Calculated properties

crystal  space group  method  lattice thermal conductivity along a at 300 K by the Boltzmann equation in r2SCAN [W/(m K)]  lattice thermal conductivity along b at 300 K by the Boltzmann equation in r2SCAN [W/(m K)]  lattice thermal conductivity along c at 300 K by the Boltzmann equation in r2SCAN [W/(m K)]  free path beyond which half of the heat is carried at 300 K by the Boltzmann equation in r2SCAN [nm]  mean lattice thermal conductivity with one isotope of each element at 300 K by the Boltzmann equation in r2SCAN [W/(m K)]  share of the heat-carrying phonons' scattering that is by four-phonon collisions at 300 K by the Boltzmann equation in r2SCAN [%]
Cu2BeSiTe4  I-42m  DFT (r2SCAN)  14.42  14.42  11.19  155.5  13.83  13.6